Computed values

LiBe$_3$GaS$_5$ in P1, triclinic / PBEsol, harmonic / edge ratio ν$_{high}$/ν$_{low}$ of the lowest-frequency vibrational band gap calculated with PBEsol (1 if no gap opens) 1.13 / zero-point vibrational energy calculated with PBEsol 63.7 meV per atom / vibrational entropy at 298 K (PBEsol) 191 J/(mol K)
BaHoNi$_2$O$_6$ in R3, rhombohedral / PBEsol, harmonic / edge ratio ν$_{high}$/ν$_{low}$ of the lowest-frequency vibrational band gap calculated with PBEsol (1 if no gap opens) 1.2 / zero-point vibrational energy calculated with PBEsol 54.6 meV per atom / vibrational entropy at 298 K (PBEsol) 222 J/(mol K)
La3LuO4Br4 in P4mm / PBEsol, harmonic / edge ratio ν$_{high}$/ν$_{low}$ of the lowest-frequency vibrational band gap calculated with PBEsol (1 if no gap opens) 1.43 / zero-point vibrational energy calculated with PBEsol 38.6 meV per atom / vibrational entropy at 298 K (PBEsol) 397 J/(mol K) / isochoric heat capacity at T = 298 K from harmonic lattice dynamics (DFT-PBEsol) 268 J/(mol K)
kyawthuite (BiSbO4) in C2/c / PBEsol, harmonic / edge ratio ν$_{high}$/ν$_{low}$ of the lowest-frequency vibrational band gap calculated with PBEsol (1 if no gap opens) 1.07 / zero-point vibrational energy calculated with PBEsol 62.6 meV per atom / vibrational entropy at 298 K (PBEsol) 131.4 J/(mol K)
Li$_2$CaRu$_3$P$_3$ in P4/nmm, tetragonal, element: Ru / PBEsol, harmonic / edge ratio ν$_{high}$/ν$_{low}$ of the lowest-frequency vibrational band gap calculated with PBEsol (1 if no gap opens) 1.15 / zero-point vibrational energy calculated with PBEsol 46.9 meV per atom / vibrational entropy at 298 K (PBEsol) 221.4 J/(mol K) / isochoric heat capacity at T = 298 K from harmonic lattice dynamics (DFT-PBEsol) 196.2 J/(mol K) / Ru-projected mean phonon frequency from PBEsol 195 cm^-1 / PBEsol rms displacement of Ru along one axis at 298 K 0.089 angstrom
Ta$_2$ReTc in Fm$\bar{3}$m, cubic / PBEsol, harmonic / edge ratio ν$_{high}$/ν$_{low}$ of the lowest-frequency vibrational band gap calculated with PBEsol (1 if no gap opens) 1 / zero-point vibrational energy calculated with PBEsol 31.7 meV per atom / vibrational entropy at 298 K (PBEsol) 126.4 J/(mol K)
Ti$_3$CdB$_4$ in R$\bar{3}$m, rhombohedral / PBEsol, harmonic / edge ratio ν$_{high}$/ν$_{low}$ of the lowest-frequency vibrational band gap calculated with PBEsol (1 if no gap opens) 1.36 / zero-point vibrational energy calculated with PBEsol 84.7 meV per atom / vibrational entropy at 298 K (PBEsol) 124.8 J/(mol K) / isochoric heat capacity at T = 298 K from harmonic lattice dynamics (DFT-PBEsol) 133.6 J/(mol K)
Ho$_3$MgC in Pm$\bar{3}$m, cubic, at: R / PBEsol, harmonic / edge ratio ν$_{high}$/ν$_{low}$ of the lowest-frequency vibrational band gap calculated with PBEsol (1 if no gap opens) 1.25 / zero-point vibrational energy calculated with PBEsol 30.0 meV per atom / vibrational entropy at 298 K (PBEsol) 188.0 J/(mol K) / isochoric heat capacity at T = 298 K from harmonic lattice dynamics (DFT-PBEsol) 116.5 J/(mol K) / DFT-PBEsol lowest phonon wavenumber at q = R (< 0 if imaginary) 25 cm^-1
NaGaTe2 in I4/mcm, element: Na / PBEsol, harmonic / edge ratio ν$_{high}$/ν$_{low}$ of the lowest-frequency vibrational band gap calculated with PBEsol (1 if no gap opens) 1.05 / zero-point vibrational energy calculated with PBEsol 20.4 meV per atom / vibrational entropy at 298 K (PBEsol) 178.8 J/(mol K) / Na-projected mean phonon frequency from PBEsol 102 cm^-1 / average force constant of the Na atoms from DFT-PBEsol 15 N/m / PBEsol rms displacement of Na along one axis at 0 K 0.0893 angstrom
Cs$_3$AgO in P6$_3$/mmc, hexagonal, element: Ag / PBEsol, harmonic / edge ratio ν$_{high}$/ν$_{low}$ of the lowest-frequency vibrational band gap calculated with PBEsol (1 if no gap opens) 1.4 / zero-point vibrational energy calculated with PBEsol 15.6 meV per atom / vibrational entropy at 298 K (PBEsol) 281.0 J/(mol K) / isochoric heat capacity at T = 298 K from harmonic lattice dynamics (DFT-PBEsol) 122.0 J/(mol K) / Ag-projected mean phonon frequency from PBEsol 33 cm^-1
PdCuSn$_2$ in P$\bar{3}$m1, trigonal / PBEsol, harmonic / edge ratio ν$_{high}$/ν$_{low}$ of the lowest-frequency vibrational band gap calculated with PBEsol (1 if no gap opens) 1 / zero-point vibrational energy calculated with PBEsol 23.8 meV per atom / vibrational entropy at 298 K (PBEsol) 158.4 J/(mol K)
CH2N2 in Fdd2 / PBEsol, harmonic / edge ratio ν$_{high}$/ν$_{low}$ of the lowest-frequency vibrational band gap calculated with PBEsol (1 if no gap opens) 1.13 / zero-point vibrational energy calculated with PBEsol 216.5 meV per atom / vibrational entropy at 298 K (PBEsol) 22.5 J/(mol K) / isochoric heat capacity at T = 298 K from harmonic lattice dynamics (DFT-PBEsol) 39.5 J/(mol K)
CaY$_2$Co$_2$ in R$\bar{3}$m, rhombohedral, element: Ca / PBEsol, harmonic / edge ratio ν$_{high}$/ν$_{low}$ of the lowest-frequency vibrational band gap calculated with PBEsol (1 if no gap opens) 1 / zero-point vibrational energy calculated with PBEsol 27.3 meV per atom / vibrational entropy at 298 K (PBEsol) 181.0 J/(mol K) / Ca-projected mean phonon frequency from PBEsol 116 cm^-1 / average force constant of the Ca atoms from DFT-PBEsol 34 N/m / PBEsol rms displacement of Ca along one axis at 0 K 0.0625 angstrom
LiHgBi in F-43m / PBEsol, harmonic / edge ratio ν$_{high}$/ν$_{low}$ of the lowest-frequency vibrational band gap calculated with PBEsol (1 if no gap opens) 1.67 / zero-point vibrational energy calculated with PBEsol 20.8 meV per atom / vibrational entropy at 298 K (PBEsol) 139.2 J/(mol K) / isochoric heat capacity at T = 298 K from harmonic lattice dynamics (DFT-PBEsol) 72.6 J/(mol K)
Li$_2$FeIO$_6$ in R$\bar{3}$, rhombohedral / PBEsol, harmonic / edge ratio ν$_{high}$/ν$_{low}$ of the lowest-frequency vibrational band gap calculated with PBEsol (1 if no gap opens) 1.08 / zero-point vibrational energy calculated with PBEsol 66.2 meV per atom / vibrational entropy at 298 K (PBEsol) 180 J/(mol K) / isochoric heat capacity at T = 298 K from harmonic lattice dynamics (DFT-PBEsol) 192 J/(mol K)
RbNbBrCl$_5$ in P1, triclinic, element: Rb / PBEsol, harmonic / edge ratio ν$_{high}$/ν$_{low}$ of the lowest-frequency vibrational band gap calculated with PBEsol (1 if no gap opens) 1.48 / zero-point vibrational energy calculated with PBEsol 26.2 meV per atom / vibrational entropy at 298 K (PBEsol) 353.6 J/(mol K) / isochoric heat capacity at T = 298 K from harmonic lattice dynamics (DFT-PBEsol) 188.0 J/(mol K) / Rb-projected mean phonon frequency from PBEsol 41 cm^-1